Q: What does vdW-DF3-opt2 give for berthierite (FeSb2S4)?
A: The site-resolved spin magnetic moment of Fe is 0.00 μB.